Calculated properties

According to Meep, on r2SCAN+U with the gap of HSE06, AgFe2V3O12 (P-1) has a WGP ER (λ = 248 nm) of 20.1 dB and a pass-axis transmittance of the wire grid at 248 nm of 53 %.
According to Meep, on r2SCAN with the gap of HSE06, monoclinic LiMn₃O₆ (Cm, monoclinic) has a WGP ER (λ = 248 nm) of 31.3 dB and a pass-axis transmittance of the wire grid at 248 nm of 43 %.
At the Meep, on r2SCAN+rVV10 with the gap of HSE06 level, tetragonal Bi₃O₂S₃ (I4/mmm, tetragonal) shows a WGP ER (λ = 248 nm) of 42.7 dB and a pass-axis transmittance of the wire grid at 248 nm of 40 %.
According to Meep, on r2SCAN+U with the gap of HSE06, mullite-type Bi₂Fe₄O₉ has a WGP ER (λ = 248 nm) of 22.2 dB and a pass-axis transmittance of the wire grid at 248 nm of 50 %.